DFT results

- Hg2PBr (R3m): PBE+D3(BJ) volume of the unit cell (hexagonal axes) 357.7 Å³, number of atoms in the cell 12
- Pb3Na (No. 221): DFT (PBEsol) volume of the unit cell (4 atoms) 114.1 Å³, volume per atom 28.52 Å³
- LN (LiNbO3) (No. 2): r²SCAN+D3(BJ) volume of the unit cell 120.8 Å³, number of atoms in the cell 10, volume per atom 12.08 Å³
- C12H4Sb2Se2 (No. 2): rVV10 volume of the unit cell (40 atoms) 556.0 Å³, volume per atom 13.90 Å³